the RPA on formation and cohesion (on r²SCAN's orbitals) gives Au₃Na₄Pd (Im-3m, cubic) a formation energy by the RPA of -0.16 eV per atom and a cohesive energy by the RPA of 2.34 eV per atom.
the RPA on formation and cohesion (on r²SCAN's orbitals) predicts that HfZr2N4 (I-42d) (remark: from hcp Zr) has a formation energy by the RPA of -1.65 eV per atom.
the RPA on formation and cohesion (on r²SCAN's orbitals) predicts that CuLaNb₂O₇ (P4/mmm, tetragonal) has a formation energy by the RPA of -2.70 eV per atom.
the RPA on formation and cohesion (on r²SCAN's orbitals) gives Rb2CuVS4 (Fddd) a formation energy by the RPA of -1.149 eV per atom.